AsLaNi2Sn (space group P4/nmm) | DFT-r2SCAN | E_above_hull 125 meV/atom | E_coh per atom 4.59 eV per atom | total density of states (TDOS) at E_F 0.69 per eV per atom | unrenormalized Sommerfeld coefficient γ_0 8.15 mJ/(mol K²) | volumetric mass density 7.91 g/cm^3 | formation enthalpy with spin-orbit coupling -0.718 eV per atom
Zr2Rh6B (space group Fm-3m) | DFT-r2SCAN | E_above_hull 0.0 meV/atom | E_coh per atom 6.46 eV per atom | total density of states (TDOS) at E_F 0.66 per eV per atom | unrenormalized Sommerfeld coefficient γ_0 14.04 mJ/(mol K²) | volumetric mass density 10.46 g/cm^3
Y2PdTe (space group R-3m) | r²SCAN+rVV10 | E_above_hull 77 meV/atom | E_coh per atom 5.07 eV per atom | total density of states (TDOS) at E_F 0.65 per eV per atom | unrenormalized Sommerfeld coefficient γ_0 6.08 mJ/(mol K²) | volumetric mass density 6.40 g/cm^3 | formation enthalpy with spin-orbit coupling -1.159 eV per atom
CaHf4Pd5 (space group P4/mmm) | DFT-r2SCAN | E_above_hull 53 meV/atom | E_coh per atom 5.44 eV per atom | total density of states (TDOS) at E_F 0.78 per eV per atom | unrenormalized Sommerfeld coefficient γ_0 18.4 mJ/(mol K²) | volumetric mass density 11.22 g/cm^3 | formation enthalpy with spin-orbit coupling -0.642 eV per atom
CaLa2MgIr (space group P4/mmm) | DFT-r2SCAN | E_above_hull 90 meV/atom | E_coh per atom 4.12 eV per atom | total density of states (TDOS) at E_F 0.55 per eV per atom | unrenormalized Sommerfeld coefficient γ_0 6.45 mJ/(mol K²) | volumetric mass density 5.33 g/cm^3 | formation enthalpy with spin-orbit coupling -0.344 eV per atom
AmAgZnP2 (space group P3m1) | DFT-r2SCAN | E_above_hull 28 meV/atom | E_coh per atom 3.35 eV per atom | total density of states (TDOS) at E_F 0.48 per eV per atom | unrenormalized Sommerfeld coefficient γ_0 5.65 mJ/(mol K²) | volumetric mass density 8.05 g/cm^3 | formation enthalpy with spin-orbit coupling -0.687 eV per atom
Mn2TaGa (space group P4/mmm) | DFT-r2SCAN | E_above_hull 62 meV/atom | E_coh per atom 4.47 eV per atom | total density of states (TDOS) at E_F 0.58 per eV per atom | unrenormalized Sommerfeld coefficient γ_0 5.52 mJ/(mol K²) | volumetric mass density 10.16 g/cm^3 | formation enthalpy with spin-orbit coupling -0.159 eV per atom
Cu4Rh3 (space group I4/mmm) | DFT-r2SCAN | E_above_hull 48 meV/atom | E_coh per atom 4.51 eV per atom | total density of states (TDOS) at E_F 0.82 per eV per atom | unrenormalized Sommerfeld coefficient γ_0 13.58 mJ/(mol K²) | volumetric mass density 10.63 g/cm^3
Sc2BiTe (space group Pbcm) | r²SCAN+rVV10 | E_above_hull 0.0 meV/atom | E_coh per atom 4.50 eV per atom | total density of states (TDOS) at E_F 0.49 per eV per atom | unrenormalized Sommerfeld coefficient γ_0 4.64 mJ/(mol K²) | volumetric mass density 6.71 g/cm^3 | formation enthalpy with spin-orbit coupling -1.112 eV per atom
Ag3Au4Ge (space group I4/mmm) | DFT-r2SCAN | E_above_hull 84 meV/atom | E_coh per atom 3.25 eV per atom | total density of states (TDOS) at E_F 0.27 per eV per atom | unrenormalized Sommerfeld coefficient γ_0 5.04 mJ/(mol K²) | volumetric mass density 14.07 g/cm^3 | formation enthalpy with spin-orbit coupling 0.025 eV per atom
Cu5GePt4 (space group P-1) | DFT-r2SCAN | E_above_hull 6 meV/atom | E_coh per atom 4.85 eV per atom | total density of states (TDOS) at E_F 0.28 per eV per atom | unrenormalized Sommerfeld coefficient γ_0 6.7 mJ/(mol K²) | volumetric mass density 14.56 g/cm^3 | formation enthalpy with spin-orbit coupling -0.219 eV per atom
Ni3VTe4 (space group P-43m) | DFT-r2SCAN | E_above_hull 57 meV/atom | E_coh per atom 3.72 eV per atom | total density of states (TDOS) at E_F 0.50 per eV per atom | unrenormalized Sommerfeld coefficient γ_0 9.44 mJ/(mol K²) | volumetric mass density 6.57 g/cm^3 | formation enthalpy with spin-orbit coupling -0.250 eV per atom
Ca2PdSrY (space group P4/mmm) | DFT-r2SCAN | E_above_hull 97 meV/atom | E_coh per atom 3.11 eV per atom | total density of states (TDOS) at E_F 0.61 per eV per atom | unrenormalized Sommerfeld coefficient γ_0 7.15 mJ/(mol K²) | volumetric mass density 3.29 g/cm^3
CrFe6Mn2 (space group C2/m) | DFT-r2SCAN | E_above_hull 76 meV/atom | E_coh per atom 4.14 eV per atom | total density of states (TDOS) at E_F 0.52 per eV per atom | unrenormalized Sommerfeld coefficient γ_0 11.16 mJ/(mol K²) | volumetric mass density 7.45 g/cm^3
Bi5Pt (space group Cm) | r²SCAN+rVV10 | E_above_hull 108 meV/atom | E_coh per atom 3.17 eV per atom | total density of states (TDOS) at E_F 0.35 per eV per atom | unrenormalized Sommerfeld coefficient γ_0 4.92 mJ/(mol K²) | volumetric mass density 11.66 g/cm^3 | formation enthalpy with spin-orbit coupling 0.002 eV per atom
Co2GaSr (space group P6_3/mmc) | DFT-r2SCAN | E_above_hull 116 meV/atom | E_coh per atom 3.66 eV per atom | total density of states (TDOS) at E_F 0.34 per eV per atom | unrenormalized Sommerfeld coefficient γ_0 3.24 mJ/(mol K²) | volumetric mass density 5.62 g/cm^3
Ba2In4Pd3Rh (space group P-4m2) | DFT-r2SCAN | E_above_hull 31 meV/atom | E_coh per atom 3.77 eV per atom | total density of states (TDOS) at E_F 0.67 per eV per atom | unrenormalized Sommerfeld coefficient γ_0 15.9 mJ/(mol K²) | volumetric mass density 7.87 g/cm^3
Au2Cs2Tl (space group C2/c) | DFT-r2SCAN | E_above_hull 46 meV/atom | E_coh per atom 2.33 eV per atom | total density of states (TDOS) at E_F 0.35 per eV per atom | unrenormalized Sommerfeld coefficient γ_0 4.10 mJ/(mol K²) | volumetric mass density 7.87 g/cm^3 | formation enthalpy with spin-orbit coupling -0.252 eV per atom
CuEu2H4O12S2 (space group P2_1/c) | DFT-r2SCAN | E_above_hull 0.0 meV/atom | E_coh per atom 4.55 eV per atom | total density of states (TDOS) at E_F 0.40 per eV per atom | unrenormalized Sommerfeld coefficient γ_0 19.5 mJ/(mol K²) | volumetric mass density 4.47 g/cm^3
PdAu2Sn3 (space group R-3c) | DFT-r2SCAN | E_above_hull 8 meV/atom | E_coh per atom 3.71 eV per atom | total density of states (TDOS) at E_F 0.33 per eV per atom | unrenormalized Sommerfeld coefficient γ_0 4.68 mJ/(mol K²) | volumetric mass density 10.86 g/cm^3 | formation enthalpy with spin-orbit coupling -0.262 eV per atom
Ga2Pt5Zn (space group Cmmm) | DFT-r2SCAN | E_above_hull 2 meV/atom | E_coh per atom 5.03 eV per atom | total density of states (TDOS) at E_F 0.14 per eV per atom | unrenormalized Sommerfeld coefficient γ_0 2.56 mJ/(mol K²) | volumetric mass density 16.68 g/cm^3 | formation enthalpy with spin-orbit coupling -0.552 eV per atom
TlCuPdF5 (space group Imma) | DFT-r2SCAN | E_above_hull 21 meV/atom | E_coh per atom 3.52 eV per atom | total density of states (TDOS) at E_F 0.15 per eV per atom | unrenormalized Sommerfeld coefficient γ_0 2.80 mJ/(mol K²) | volumetric mass density 6.30 g/cm^3 | formation enthalpy with spin-orbit coupling -1.691 eV per atom
TmB2C2 (space group P4/mbm) | DFT-r2SCAN | E_above_hull 0.0 meV/atom | total density of states (TDOS) at E_F 0.16 per eV per atom | unrenormalized Sommerfeld coefficient γ_0 1.90 mJ/(mol K²) | volumetric mass density 7.28 g/cm^3
Br9Cs3KPu2 (space group C2/m) | r²SCAN+rVV10 | E_above_hull 16 meV/atom | E_coh per atom 3.59 eV per atom | total density of states (TDOS) at E_F 0.42 per eV per atom | unrenormalized Sommerfeld coefficient γ_0 14.7 mJ/(mol K²) | volumetric mass density 4.52 g/cm^3 | formation enthalpy with spin-orbit coupling -1.953 eV per atom
Al3Cu3HfZr2 (space group Amm2) | DFT-r2SCAN | E_above_hull 0.0 meV/atom | E_coh per atom 4.93 eV per atom | total density of states (TDOS) at E_F 0.31 per eV per atom | unrenormalized Sommerfeld coefficient γ_0 6.66 mJ/(mol K²) | volumetric mass density 7.14 g/cm^3 | formation enthalpy with spin-orbit coupling -0.465 eV per atom
AgLaO (space group P4/nmm) | DFT-r2SCAN | E_above_hull 43 meV/atom | E_coh per atom 5.34 eV per atom | total density of states (TDOS) at E_F 0.15 per eV per atom | unrenormalized Sommerfeld coefficient γ_0 1.05 mJ/(mol K²) | volumetric mass density 6.80 g/cm^3
Al8Rh4Ti3 (space group Fm-3m) | DFT-r2SCAN | E_above_hull 22 meV/atom | E_coh per atom 5.14 eV per atom | total density of states (TDOS) at E_F 0.35 per eV per atom | unrenormalized Sommerfeld coefficient γ_0 12.3 mJ/(mol K²) | volumetric mass density 5.79 g/cm^3
Ba2Ga3Pd2 (space group C2/m) | DFT-r2SCAN | E_above_hull 51 meV/atom | E_coh per atom 3.61 eV per atom | total density of states (TDOS) at E_F 0.50 per eV per atom | unrenormalized Sommerfeld coefficient γ_0 8.19 mJ/(mol K²) | volumetric mass density 6.91 g/cm^3
Ca3Mg2Zn9 (space group Immm) | DFT-r2SCAN | E_above_hull 6 meV/atom | E_coh per atom 1.90 eV per atom | total density of states (TDOS) at E_F 0.35 per eV per atom | unrenormalized Sommerfeld coefficient γ_0 11.8 mJ/(mol K²) | volumetric mass density 4.68 g/cm^3
Hf5Ti (space group Imm2) | DFT-r2SCAN | E_above_hull 33 meV/atom | E_coh per atom 6.05 eV per atom | total density of states (TDOS) at E_F 0.70 per eV per atom | unrenormalized Sommerfeld coefficient γ_0 9.90 mJ/(mol K²) | volumetric mass density 12.22 g/cm^3 | formation enthalpy with spin-orbit coupling 0.028 eV per atom
SZr3 (space group I-4) | DFT-r2SCAN | E_above_hull 58 meV/atom | E_coh per atom 5.89 eV per atom | total density of states (TDOS) at E_F 0.71 per eV per atom | unrenormalized Sommerfeld coefficient γ_0 6.68 mJ/(mol K²) | volumetric mass density 6.51 g/cm^3
La3RhAl3Si2 (space group P-62m) | DFT-r2SCAN | E_above_hull 51 meV/atom | E_coh per atom 4.92 eV per atom | total density of states (TDOS) at E_F 0.33 per eV per atom | unrenormalized Sommerfeld coefficient γ_0 6.93 mJ/(mol K²) | volumetric mass density 5.48 g/cm^3